[the Boltzmann equation for a metal (r2SCAN, scaled by Ziman's formula, with PBEsol's spin-orbit correction)] Ta2CAs (#194): ρph(77 K) from Ziman's resistivity formula = 2.59 micro-ohm cm